compound	space group	method	remark	result
monoclinic B3 K1 O5	Cc	r²SCAN	-	unit cell volume 490.0 Å³; number of formula units Z 4
tetragonal As4 Sn1 Tl2 Zn1	I-42m	LDA	-	unit cell volume 424.7 Å³; number of atoms in the cell 16; volume per atom 26.54 Å³
tetragonal Fe3 Ni1 V2 Zn6	I4mm	r²SCAN	doubtful	unit cell volume (24 atoms) 309.5 Å³
monoclinic Li2 Mn1 Ni1 O8 P2	P21/m	r2SCAN+U	-	unit cell volume 288.4 Å³; number of atoms in the cell 28
orthorhombic As1 Cd2 In1 S2	Pmn21	HSE06	-	unit cell volume 318.0 Å³; number of formula units Z 2; volume per atom 26.50 Å³
alpha-Ge	-	GFN1-xTB (tight binding)	-	unit cell volume 195.1 Å³; number of atoms in the cell 8
Zr8Ir5RhPd2	Cm	PBEsol	-	unit cell volume 576.9 Å³; number of atoms in the cell 32
TiSn2	Fddd	r2SCAN+SOC	-	unit cell volume 501.3 Å³; number of atoms in the cell 24
tetragonal Br2 Sr1	P42/mnm	HSE06	-	unit cell volume 238.1 Å³; number of atoms in the cell 6
monoclinic Mn1 S3 Zr1	P21/m	MACE-MPA-0 (machine-learned potential)	-	unit cell volume (10 atoms) 187.7 Å³
Co2BeGe2	Pnma	r²SCAN	-	unit cell volume (Z = 4) 230.6 Å³
tetragonal C2 Co4 Cu1 Fe1 Sc2	I4/mmm	SevenNet-l3i5 (machine-learned potential)	-	unit cell volume (Z = 2) 226.6 Å³
monoclinic Nd4Al2O9	-	r²SCAN	-	unit cell volume 906.0 Å³; number of formula units Z 4
Hf4AlP	I422	PBEsol	-	unit cell volume 220.0 Å³; number of atoms in the cell 12
cubic Cu4 Ru1 Ta1	F-43m	SevenNet-l3i5 (machine-learned potential)	-	unit cell volume (Z = 4) 304.4 Å³; volume per atom 12.68 Å³
Li12HgCd5S12	Cmm2	r2SCAN+rVV10	-	unit cell volume (Z = 2) 1153 Å³; volume per atom 19.22 Å³
orthorhombic Cd2 Sb2 Sr1	Pnma	r2SCAN+rVV10	-	unit cell volume (20 atoms) 599.8 Å³
Mo2RuAl	Immm	MACE-MPA-0 (machine-learned potential)	-	unit cell volume 118.6 Å³; number of atoms in the cell 8
ZnCdSe2	Pmn21	r²SCAN	-	unit cell volume 209.7 Å³; number of atoms in the cell 8
In2TaAlB8	P6/mmm	AM05	-	unit cell volume 131.0 Å³; number of atoms in the cell 12
rhombohedral F6 Pd1 Sr1	R-3	PBEsol	-	unit cell volume (hexagonal axes) 378.3 Å³; number of atoms in the cell 24; volume per atom 15.76 Å³
Ag2B2S2TeSe	C2	r2SCAN+SOC	-	unit cell volume 296.4 Å³; number of formula units Z 2
orthorhombic Al1 In2 N4 Sc1	Pmmm	PBE	-	unit cell volume 93.03 Å³; number of formula units Z 1; volume per atom 11.63 Å³
In2Al2NP3	P3m1	CHGNet 0.3.0 (machine-learned potential)	-	unit cell volume (Z = 1) 165.7 Å³; volume per atom 20.71 Å³
triclinic C8H23AgN2O5	P-1	r2SCAN+rVV10	-	unit cell volume 634.1 Å³; number of formula units Z 2
monoclinic Pt1 S1 Se1	Pc	r2SCAN+rVV10	-	unit cell volume (Z = 2) 125.6 Å³
orthorhombic Ba1 Se2 Zn1	Pnma	r2SCAN+rVV10	-	unit cell volume 444.0 Å³; number of formula units Z 4
tetragonal Ge1 Lu2 Mo1 O8	I-4	PBEsol	-	unit cell volume 271.8 Å³; number of formula units Z 2
tetragonal Al1 Fe2 Ga1 Ir2 Mn2	P-4m2	MACE-MPA-0 (machine-learned potential)	-	unit cell volume (8 atoms) 108.1 Å³
orthorhombic Al1 Ga1 Ge2 Mn2	Imma	LDA	-	unit cell volume 338.5 Å³; number of formula units Z 4; volume per atom 14.11 Å³
cubic Pt1 Rh1 Si1	F-43m	r²SCAN	-	unit cell volume 177.5 Å³; number of formula units Z 4; volume per atom 14.79 Å³
orthorhombic Bi1 Cs3 S4	Pnma	r2SCAN+rVV10	-	unit cell volume (Z = 4) 1172 Å³